First-principles data

When W7Ta4Hf2 [R-3m, rhombohedral] is calculated with BEEF-vdW, the mass density is 16.66 g/cc, the formation energy with respect to competing phases is 61 meV atom⁻¹ and the density of states at the Fermi energy is 0.70 per eV per atom.

When PdCuOSe [P4/nmm, tetragonal] is calculated with r2SCAN, the resistivity–mean free path product along the worst axis is 20.1 ×10⁻¹⁶ Ω m².